Computed values

Ca2NiO6Ru (C2/m, monoclinic); r²SCAN; E above hull 31 meV/atom; atomisation energy per atom 5.22 eV atom⁻¹; density ρ 5.07 g cm⁻³
Ca2Pd7ZnP3 (I-4m2); r²SCAN; elastic stiffness C11 190 GPa; elastic stiffness C12 83.5 GPa; elastic stiffness C13 106 GPa; elastic stiffness C33 195 GPa; elastic stiffness C44 44.9 GPa; elastic stiffness C66 34.6 GPa
CrSi2-type Ge2Ta; PBEsol; phonon contribution to the basal-plane electrical resistivity at room temperature 43.61 micro-ohm cm; phonon-limited resistivity along the c axis at room temperature 38.67 micro-ohm cm; electron-phonon coupling strength λ 0.539; conduction-electron mean free path at room temperature 5.245 nm; vs measured: resistivity = 70.5 μΩ cm (298 K)
AsAuBa (P63/mmc, hexagonal); r²SCAN + SOC (remark: The undoped crystal's own electrons and holes change the coefficient by 10 μV/K or more up to 10²⁰ per cm³ at 300 K, up to 10²⁰ at 600 K and up to 10²⁰ at 900 K, and the second set's often at heavier doping and lower temperature too. Those values, of which some even have their sign reversed, hang on the overlap, and on giving electrons and holes the same relaxation time. r2SCAN can close a real gap); intrinsic carrier conc. (T = 300 K) 3.3e+19 cm^-3; intrinsic carrier conc. (T = 600 K) 5.3e+19 cm^-3; intrinsic carrier conc. (T = 900 K) 8.6e+19 cm^-3